- Zr<sub>2</sub>AlSi (P2<sub>1</sub>/m), ISPIN = 1: DFT (r2SCAN) D<sub>calc</sub> 5.24 g/cm^3, E<sub>coh</sub> per atom 5.69 eV atom⁻¹, Fermi-level density of states 0.46 per eV per atom
- Ti<sub>3</sub>Si<sub>4</sub>Sb<sub>2</sub> (Cmcm): DFT-PBE D<sub>calc</sub> 5.48 g/cm^3, formation energy ΔE<sub>cp</sub> relative to the most competing phases 24 meV atom⁻¹, E<sub>coh</sub> per atom 4.89 eV atom⁻¹, Fermi-level density of states 0.36 per eV per atom